DFT results

- NaGe<sub>3</sub>P<sub>3</sub> [Pmc2<sub>1</sub>]: optB88-vdW unit cell volume 320.3 Å³, number of atoms in the cell 14, volume per atom 22.88 Å³
- boron monoselenide [R-3m]: HSE06+D3(BJ) unit cell volume (hexagonal axes, 12 atoms) 184.7 Å³, volume per atom 15.39 Å³
- Mn<sub>3</sub>Ga [I4/mmm]: r2SCAN meta-GGA unit cell volume 115.8 Å³, number of atoms in the cell 8, volume per atom 14.47 Å³
- CoFe<sub>2</sub>Zn [P4mm]: r2SCAN meta-GGA unit cell volume (4 atoms) 48.05 Å³
- HgTl<sub>2</sub>PbBr<sub>4</sub> [C2/m]: HSE06 hybrid DFT unit cell volume 587.0 Å³, number of formula units Z 2
- tin monoxide [Fm-3m]: r2SCAN meta-GGA unit cell volume 130.6 Å³, number of formula units Z 4
- ordered Mg<sub>0.25</sub>Zn<sub>0.75</sub>Co [P4/mmm]: MACE-MPA-0 (machine-learned potential) (remark: doubtful: it relaxed to a cell whose proportions differ from the given one's by over 8%) unit cell volume 101.2 Å³, number of atoms in the cell 8
- Hf<sub>3</sub>Nb<sub>5</sub>C<sub>2</sub>N<sub>6</sub> [Amm2]: DFT (PBE) unit cell volume 362.1 Å³, number of formula units Z 2, volume per atom 11.31 Å³
- potassium cyanamide [I4/mmm]: DFT (PBEsol) unit cell volume 237.0 Å³, number of atoms in the cell 10
- SnSb<sub>3</sub> [R-3m]: r²SCAN+rVV10 unit cell volume (hexagonal axes, Z = 6) 717.8 Å³
- ScAlSiO5 [P21/c]: r2SCAN meta-GGA unit cell volume (32 atoms) 406.7 Å³, volume per atom 12.71 Å³
- MoVS<sub>3</sub>Te [Pmn2<sub>1</sub>]: optB88-vdW unit cell volume (Z = 2) 241.7 Å³, volume per atom 20.14 Å³
- AlB2-type titanium diboride [P6/mmm]: DFT (PBEsol) unit cell volume (3 atoms) 25.11 Å³, volume per atom 8.370 Å³
- Mg<sub>2</sub>TeSe [I-42d]: r²SCAN+rVV10 unit cell volume 471.8 Å³, number of formula units Z 4, volume per atom 29.49 Å³
- AgBr<sub>3</sub> [R-3m]: r2SCAN meta-GGA unit cell volume (hexagonal axes, 12 atoms) 375.8 Å³, volume per atom 31.32 Å³
- AlB<sub>3</sub>As<sub>4</sub> [Imm2]: r²SCAN+D3(BJ) unit cell volume 502.9 Å³, number of formula units Z 4, volume per atom 15.72 Å³
- ZrV2N [Cmmm]: DFT (PBEsol) unit cell volume 104.4 Å³, number of atoms in the cell 8
- MoO2Cl2 [Cmc21]: r²SCAN+rVV10 unit cell volume (20 atoms) 407.6 Å³
- Pb<sub>2</sub>Cd<sub>3</sub>S<sub>3</sub>Te<sub>2</sub> [R3m]: r2SCAN meta-GGA unit cell volume (hexagonal axes) 979.2 Å³, number of formula units Z 3
- Cd<sub>7</sub>S<sub>2</sub>Se<sub>5</sub> [R-3m]: MACE-MPA-0 (machine-learned potential) unit cell volume (hexagonal axes) 959.7 Å³, number of atoms in the cell 42
- NaAlTe<sub>2</sub> [R-3m]: r²SCAN+rVV10 unit cell volume (hexagonal axes) 320.6 Å³, number of atoms in the cell 12, volume per atom 26.72 Å³
- β-lead dioxide [P4<sub>2</sub>/mnm]: SCAN unit cell volume 85.72 Å³, number of formula units Z 2
- Nd<sub>2</sub>SbO [P4/nmm]: r2SCAN meta-GGA unit cell volume (8 atoms) 194.6 Å³, volume per atom 24.33 Å³
- HfMnNi<sub>6</sub> [P6<sub>3</sub>/mmc]: r2SCAN meta-GGA unit cell volume (16 atoms) 191.4 Å³